First-principles data

HfGeTe [P4/nmm] by r2SCAN+rVV10 => total magnetic moment per formula unit 0.00 μB
orthorhombic YNiO₃ by PBE => total magnetic moment per formula unit 0.97 μB